Simulation summary

According to r2SCAN+rVV10, triclinic C11H10O4 (space group P-1) has a unit cell volume (50 atoms) of 466.5 Å³ and a volume per atom of 9.330 Å³.
At the PBEsol level, tetragonal Cr3PtN (space group P-4m2) shows a unit cell volume (5 atoms) of 55.30 Å³ and a volume per atom of 11.06 Å³.
At the HSE06 level, tetragonal Pb5C4Ge (space group I-4m2) shows a unit cell volume (20 atoms) of 415.2 Å³.
At the PET-OMat-S (machine-learned potential) level, orthorhombic Nb2Mn2FeAl (space group Cmcm) shows a unit cell volume of 331.4 Å³ and a number of formula units Z of 4.
According to LDA, β-gallium oxide (space group C2/m) has a unit cell volume (Z = 4) of 207.8 Å³.
According to LDA, L21 HfNi2Al has a unit cell volume (16 atoms) of 212.0 Å³.
According to rVV10, tetragonal HfPd2Au (space group I4/mmm) has a unit cell volume (8 atoms) of 138.3 Å³.
At the r2SCANh level, rhombohedral MgScHfTiO6 (space group R3) shows a unit cell volume (hexagonal axes, Z = 3) of 337.2 Å³.
According to r²SCAN, orthorhombic bismuth niobate (BiNbO4) (space group Cmc2_1) has a unit cell volume of 333.7 Å³ and a number of formula units Z of 4.
According to r²SCAN, orthorhombic NaTaNb2N4 (space group Pmma) has a unit cell volume (16 atoms) of 169.9 Å³ and a volume per atom of 10.62 Å³.
At the r²SCAN level, tetragonal lanthanum tantalate (LaTaO4) (space group I4_1/a) shows a unit cell volume of 339.6 Å³ and a number of formula units Z of 4.
According to PET-OMat-S (machine-learned potential), monoclinic Ir2Co2RhAl5 (space group C2/m) has a unit cell volume (20 atoms) of 258.5 Å³.
According to PBEsol+U, hexagonal LaIr (space group P6_3/mmc) has a unit cell volume (Z = 2) of 97.11 Å³ and a volume per atom of 24.28 Å³.
At the r2SCAN+U+rVV10 level, tetragonal Rb6Mn2CrCl12 (space group I4/mmm) shows a unit cell volume (Z = 2) of 1205 Å³.
At the r²SCAN level, rhombohedral Y2BiTe (space group R-3m) shows a unit cell volume (hexagonal axes) of 365.7 Å³ and a number of atoms in the cell of 12.
At the r²SCAN level, monoclinic Mn3CoNi2 (space group C2/m) shows a unit cell volume (Z = 2) of 145.3 Å³.
At the LDA level, tetragonal HfZrSiGeO8 (space group I-4m2) shows a unit cell volume of 264.3 Å³ and a number of formula units Z of 2.
At the r2SCAN+U level, Ti5O8 (space group R3) shows a unit cell volume (hexagonal axes, 117 atoms) of 1312 Å³.
According to r²SCAN, tetragonal NbMn2Co4Al (space group P4/mmm) has a unit cell volume of 98.88 Å³ and a number of formula units Z of 1.
At the r²SCAN level, calcite-type aluminum orthoborate shows a unit cell volume (hexagonal axes) of 237.1 Å³ and a number of atoms in the cell of 30.
At the HSE12 level, cubic Mn2FeGe (space group F-43m) (remark: doubtful) shows a unit cell volume of 248.1 Å³, a number of atoms in the cell of 16 and a volume per atom of 15.51 Å³.
At the r²SCAN level, tetragonal lanthanum scandate (LaScO3) (space group I4/mcm) shows a unit cell volume of 263.8 Å³, a number of formula units Z of 4 and a volume per atom of 13.19 Å³.
At the r2SCAN+D3(BJ)-ATM+SOC level, Al2Rh (space group Pmmm) shows a unit cell volume of 83.35 Å³, a number of formula units Z of 2 and a volume per atom of 13.89 Å³.
At the r²SCAN level, tetragonal hafnium germanate (HfGeO4) (space group I4_1/amd) shows a unit cell volume of 278.4 Å³ and a number of atoms in the cell of 24.
According to PBEsol, Ag5CdSn2 (space group Pmm2) has a unit cell volume (8 atoms) of 150.2 Å³.
According to r²SCAN, cubic RuSeS (space group P2_13) has a unit cell volume (Z = 4) of 195.5 Å³ and a volume per atom of 16.29 Å³.
At the PET-OMat-S (machine-learned potential) level, trigonal ZrMo3V2N6 (space group P3m1) shows a unit cell volume (Z = 1) of 119.8 Å³.
At the r²SCAN level, monoclinic ScAuZn11 (space group C2/m) shows a unit cell volume (Z = 2) of 392.9 Å³.
At the r²SCAN level, Ca3Ni2In3 (space group P-62m) shows a unit cell volume (8 atoms) of 189.9 Å³.
At the LDA level, trigonal Au2ZnSnO4 (space group P-3m1) shows a unit cell volume of 107.6 Å³ and a number of formula units Z of 1.
According to r2SCAN+D3(BJ), CsCdBiBr6 (space group P312) has a unit cell volume (9 atoms) of 365.9 Å³.
At the r²SCAN level, NiRh3O8 (space group Immm) shows a unit cell volume of 241.9 Å³ and a number of atoms in the cell of 24.